{"formula": "trigonal Mn₈VW₃", "sg": "P3m1, No. 156", "xc": "TASK", "density of states within about 0.4 eV of the Fermi energy [states/eV per atom]": 1.239}
{"formula": "Zr6CuBi2", "sg": "P-62m", "case": "Pb substituting for Bi, 25% Pb", "xc": "vdW-DF3-opt2", "density of states within about 0.4 eV of the Fermi energy [states/eV per atom]": 0.944}
{"formula": "tetragonal IrNbTa₂", "sg": "P4₂/mmc, No. 131", "case": "neutral Nb_Ir center, 32-atom cell", "xc": "DFT (r2SCAN)", "density of states within about 0.4 eV of the Fermi energy [states/eV per atom]": 0.593}
{"formula": "La2Fe2Si2C", "sg": "C2/m", "xc": "hybrid DFT (HSE06)", "density of states within about 0.4 eV of the Fermi energy [states/eV per atom]": 0.303, "maximum phonon frequency at Γ (simulation cell) [cm^-1]": 802.2}
{"formula": "trigonal ZnMg₂Li₉O₃", "sg": "P3̄m1, No. 164", "xc": "DFT-PBEsol", "density of states within about 0.4 eV of the Fermi energy [states/eV per atom]": 0.395}
{"formula": "orthorhombic RhYGe", "sg": "Pnma, No. 62", "case": "neutral Ge_Rh center, 24-atom cell", "xc": "hybrid DFT (HSE06)", "density of states within about 0.4 eV of the Fermi energy [states/eV per atom]": 0.408}
{"formula": "monoclinic Fe₇MnB₈", "sg": "Cm, No. 8", "xc": "DFT-PBEsol", "density of states within about 0.4 eV of the Fermi energy [states/eV per atom]": 0.740, "degree of spin polarisation around E_F [%]": -62.40, "largest local spin magnetic moment μ_spin [μB]": 1.661, "mixing energy relative to MnB and FeB in the Pnma structure [meV per atom]": -2.578}
{"formula": "monoclinic Hf₂InSc₂N₅", "sg": "C2/m, No. 12", "case": "neutral V_N center (next to 3 Hf and 3 In), 30-atom cell", "xc": "hybrid DFT (HSE06)", "density of states within about 0.4 eV of the Fermi energy [states/eV per atom]": 0.133}
{"formula": "tetragonal dizirconium silicide", "sg": "I4/mcm, No. 140", "case": "Cr_Si center, 1 in 8", "xc": "DFT-PBEsol", "density of states within about 0.4 eV of the Fermi energy [states/eV per atom]": 0.824}
{"formula": "hexagonal VNbN₂", "sg": "P6̄m2, No. 187", "case": "Sn_Nb center (site 2 of 2), 1 in 12", "xc": "hybrid DFT (HSE06)", "density of states within about 0.4 eV of the Fermi energy [states/eV per atom]": 0.214}
{"formula": "trigonal Al₂TaTi₅C₄", "sg": "P3m1, No. 156", "xc": "MS-B86bl", "density of states within about 0.4 eV of the Fermi energy [states/eV per atom]": 0.317}
{"formula": "monoclinic Ni₂Hf₆CO", "sg": "C2/m, No. 12", "xc": "DFT-PBEsol", "density of states within about 0.4 eV of the Fermi energy [states/eV per atom]": 0.535, "G_H [GPa]": 92.85, "E_VRH [GPa]": 236.7, "maximum phonon frequency at Γ (simulation cell) [cm^-1]": 594.2, "mixing energy relative to Hf₃NiC and Hf₃NiO in the Cmcm structure [meV per atom]": -23.31, "ν_VRH": 0.275}
{"formula": "tetragonal Pd₃YMg₂", "sg": "P4/mmm, No. 123", "case": "neutral V_Y center, 24-atom cell", "xc": "vdW-DF3-opt2", "density of states within about 0.4 eV of the Fermi energy [states/eV per atom]": 0.415}
{"formula": "L12 CrPt3", "sg": "Pm-3m", "case": "In substituting for Cr, 1 in 8", "xc": "r²SCAN+rVV10", "density of states within about 0.4 eV of the Fermi energy [states/eV per atom]": 1.044, "degree of spin polarisation around E_F [%]": 47.87, "largest local spin magnetic moment μ_spin [μB]": 3.198}
{"formula": "tetragonal Co₂CaGe₂", "sg": "I4/mmm, No. 139", "case": "on the lattice of GdCo2Ge2", "xc": "DFT-PBEsol", "density of states within about 0.4 eV of the Fermi energy [states/eV per atom]": 0.551}
{"formula": "monoclinic Yb₃LaS₆", "sg": "P2₁/m, No. 11", "case": "As_S center (site 1 of 6), 1 in 24", "xc": "mBEEF", "density of states within about 0.4 eV of the Fermi energy [states/eV per atom]": 0.301}
{"formula": "hexagonal Au₂Nb", "sg": "P6/mmm, No. 191", "case": "Ag_Nb center, 1 in 9", "xc": "HISS", "density of states within about 0.4 eV of the Fermi energy [states/eV per atom]": 0.304}
{"formula": "orthorhombic Ni₄TiHf₂Si₄", "sg": "Immm, No. 71", "case": "neutral V_Hf center, 33-atom cell", "xc": "DFT-PBEsol", "density of states within about 0.4 eV of the Fermi energy [states/eV per atom]": 0.534}
{"formula": "orthorhombic BiIn₃Te₄", "sg": "Pmmn, No. 59", "xc": "HISS", "density of states within about 0.4 eV of the Fermi energy [states/eV per atom]": 0.397}
{"formula": "tetragonal In₈IrLa₂", "sg": "P4/mmm, No. 123", "xc": "WC", "density of states within about 0.4 eV of the Fermi energy [states/eV per atom]": 0.424}
{"formula": "triclinic C₁₈H₁₀F₂N₂O₄", "sg": "P1̄, No. 2", "case": "at 2 GPa", "xc": "vdW-DF3-opt1", "density of states within about 0.4 eV of the Fermi energy [states/eV per atom]": 0.077}
{"formula": "tetragonal InNi₉Sb₂", "sg": "P4/mmm, No. 123", "xc": "DFT-PBEsol", "density of states within about 0.4 eV of the Fermi energy [states/eV per atom]": 0.659}
{"formula": "tetragonal Ga₄Zn₂Au₈MgLi", "sg": "I4/mmm, No. 139", "case": "on the lattice of LiMgRh8Zn2Ga4", "xc": "DFT-PBEsol", "density of states within about 0.4 eV of the Fermi energy [states/eV per atom]": 0.175}
{"formula": "tetragonal FeTa₄P", "sg": "P4/mcc, No. 124", "case": "+2.4% biaxial strain in the (001) plane", "xc": "SOGGA", "density of states within about 0.4 eV of the Fermi energy [states/eV per atom]": 0.888}